DFT results

We ran r2SCAN with HSE06 band edges on a v_Zr center in cubic lanthanum zirconate (Fd-3m, cubic) and found that its transition level above valence band (+1/-1) is 1.79 eV and its transition level below conduction band (+1/-1) is 3.81 eV.